Au1 La1 Se2 [C2/m] (-1% biaxial strain in the (001) plane) was studied in hybrid DFT (HSE06), where its calculated smallest valence-to-conduction band gap at the same k-point equals 1.957 eV.
Fe1 Mg4 Rh5 [P4/mmm] was studied in DFT (r2SCAN), where its interband ε2 at 3 eV equals 12 and its interband ε2 at 5 eV equals 5.5.
Th3P4-type Nd3Te4 was studied in r2SCAN+rVV10, where its real part of the dielectric constant at a wavelength of 633 nm equals 11 and its ε2 at 633 nm equals 2.8.
Within r2SCAN+rVV10, La3 P2 S1 [Immm] is found to have an occupied S 3p band centre relative to EF of -4.24 eV.
Within r2SCAN+U, Fe2 Mn3 Nb1 O24 P6 [P1] is found to have a P 3p electron count per atom (filled states) of 1.0, a P 3p-band center vs. VBM (occupied states) of -6.28 eV, an O 2p electron count per atom (filled states) of 5.1 and an O 2p-band center vs. VBM (occupied states) of -4.13 eV.
Ag2 Al2 O3 S1 [Pc] was studied in MACE-MPA-0 (machine-learned potential), where its atomic volume equals 15.0 A^3/atom.
Within DFT (LDA), Al9 Sc2 Zr1 [P-3m1] is found to have a calculated band gap of 0.00 eV.
Within r2SCAN+rVV10, Be1 Hg2 Te3 [P3m1] (remark: doubtful: the gap is so narrow that the bands may be inverted) is found to have a conduction-band effective mass of 0.03 mₑ.
Within hybrid DFT (HSE06), Cl4 Cs2 O2 Os1 [C2/m] is found to have a calculated band gap of 3.43 eV.
A nitrogen-for-oxygen substitution next to a calcium-for-aluminum substitution (N_O–Ca_Al) in α-Al2O3 [R-3c] was studied in hybrid DFT (HSE06) (remark: Ca_Al–N_O(+5) may not be converged), where its association energy (energy released on pairing) for Ca_Al^+2 + N_O^+3 → (Ca_Al-N_O)^+5 equals 2.16 eV.
Within DFT (PBEsol), a neutral P vacancy in Ga2NP [P-4m2] (32-atom cell) is found to have a calculated energy separation between the highest filled and lowest empty states of 0.000 eV.
NiRhAl2 [P4/mmm] was studied in DFT (r2SCAN), where its formation energy from the elements equals -0.87 eV/atom.
Within DFT (r2SCAN), B1 Pd4 Pt2 [Fddd] is found to have a free-carrier plasma energy without interband screening of 5.29 eV, an unscreened plasma energy (minimum over polarisation directions) of 5.20 eV, a position of the lowest plasmon resonance of 23.81 eV, a Q_LSP (−ε′/ε″) at 633 nm of 0.59, a solar-weighted absorptance of an optically thick sample of 32 % and a fraction of daylight transmitted by a 10-nm-thick film of 25 %.
Within DFT (r2SCAN), LaMgIn2 [P4/mmm] is found to have a lanthanum electric field gradient (Vzz) of -2.41 ×10²¹ V/m², a ηQ(La) of 0.00, an abs(CQ) for La of 12.0 MHz, a maximum lanthanum nuclear quadrupole resonance (NQR) frequency of 2.58 MHz, a magnesium electric field gradient (Vzz) of 0.54 ×10²¹ V/m² and a ηQ(Mg) of 0.00.
Within hybrid DFT (HSE06), Au1 Bi4 Mo2 O16 Re1 [P1] is found to have a calculated minimum vertical gap between the valence and conduction bands of 1.78 eV.
Within DFT (LDA), TaMoRuPt [Pmmm] is found to have a density of states within about 0.2 eV of the Fermi energy of 0.744 states/eV per atom and a mean Fermi velocity ⟨vF⟩ of 5.631 10⁵ m/s.